LDA run on CdAl2 (Fm-3m, #225) finished: unit cell volume = 242.5 Å³, number of atoms in the cell = 12
rev-vdW-DF2 run on Sc2GaAl2N5 (C2/m, #12) finished: cell volume V = 198.8 Å³, number of formula units Z = 2, volume per atom = 9.938 Å³
PBE run on Lu2MnFe3 (P3m1) finished: conventional cell volume = 181.7 Å³, number of atoms in the cell = 12
PBEsol run on Pt3Ag2Cu (P-3m1) finished: unit cell volume = 89.25 Å³, number of formula units Z = 1, volume per atom = 14.87 Å³
r²SCAN+rVV10 run on Rb2YAcSe4 (P2/m) finished: cell volume = 264.6 Å³, number of formula units Z = 1
PBEsol run on TiV2Cr (Immm, #71) finished: volume of the conventional unit cell = 105.9 Å³, number of atoms in the cell = 8
HSE06 run on InAl3Sb3As (P1, #1) finished: conventional cell volume (16 atoms) = 463.4 Å³
HSE06 run on CrPt4NiP (P4/mmm, #123) (remark: doubtful) finished: unit cell volume (7 atoms) = 102.2 Å³, volume per atom = 14.60 Å³